Calculated properties

1. KHoS2 in R-3m: r2SCAN+rVV10 unit cell volume (hexagonal axes) 301.2 Å³, number of atoms in the cell 12, volume per atom 25.10 Å³
2. α-tricalcium dinitride: DFT (r2SCAN) unit cell volume 1482 Å³, number of formula units Z 16, volume per atom 18.53 Å³
3. Au₆Ga in R3̄: DFT (PBEsol) unit cell volume (hexagonal axes) 355.2 Å³, number of atoms in the cell 21, volume per atom 16.92 Å³
4. β-caesium chloride: r2SCAN+D3(BJ) unit cell volume (8 atoms) 336.1 Å³
5. L12-ordered Ni₃Co: DFT (PBEsol) unit cell volume (Z = 1) 41.58 Å³
6. SiTe (silicon monotelluride) in R3̄m: r2SCAN+rVV10 unit cell volume (hexagonal axes, 12 atoms) 308.9 Å³
7. rutile ZnF2 in P42/mnm: PET-OMat-S (machine-learned potential) unit cell volume 73.37 Å³, number of atoms in the cell 6, volume per atom 12.23 Å³
8. Se₈IBr in P1: optB86b-vdW unit cell volume 273.5 Å³, number of atoms in the cell 10
9. rock salt magnesium sulphide: r2SCAN+D3(BJ)-ATM unit cell volume 138.8 Å³, number of formula units Z 4, volume per atom 17.35 Å³
10. LaPtGe₂Si in I4mm: r2SCAN+rVV10 unit cell volume 193.8 Å³, number of formula units Z 2
11. GaN (gallium(III) nitride) in R3m: GFN1-xTB (tight binding) unit cell volume (hexagonal axes, Z = 15) 387.9 Å³, volume per atom 12.93 Å³
12. HfZrTi₄Mo₂C₆ in Pm: PET-OMat-S (machine-learned potential) unit cell volume 171.2 Å³, number of formula units Z 1, volume per atom 12.23 Å³